First-principles data

YTa₂O₅N (space group #7), (110)-oriented surface by DFT (r2SCAN) -> surface energy 1.50 J/m²
potassium scandium telluride KScTe₂ (space group #166), (10-11)-oriented surface by DFT (r2SCAN) -> surface energy 0.38 J/m²
strontium lanthanum iodide SrLaI₄ (space group #15), (11-1)-oriented surface, I termination above I and La by r2SCAN+rVV10 -> surface energy 0.41 J/m²
strontium bismuth oxide Sr₅Bi₂O₂ (space group #123), (101)-oriented surface, a half layer of Bi termination above Sr by r2SCAN+rVV10 -> surface energy 0.75 J/m²